DFT results

r2SCAN meta-GGA run on D019 Co3Mo in P63/mmc, for T = 600 K finished: 3rd-order/2nd-order force ratio in percent for thermal displacements with classical statistics = 18, percentage contribution of four-phonon processes to the scattering of heat-carrying phonons = 17, percentage contribution of tunneling to thermal conductivity = 3
r²SCAN+rVV10 run on AgS2 in C2/m, for T = 300 K finished: 3rd-order/2nd-order force ratio in percent for thermal displacements with classical statistics = 21, percentage contribution of four-phonon processes to the scattering of heat-carrying phonons = 22, percentage contribution of tunneling to thermal conductivity = 3